{"compound": "amorphous 52.4In2O3-29ZnO-8.9Ga2O3-9.7SiO2 (mol%)", "method": "r²SCAN+rVV10", "remark": "a learned potential made the glass", "vibrational entropy at 300 K [k_B per atom]": 2.61, "zero-point energy [meV/atom]": 63.7}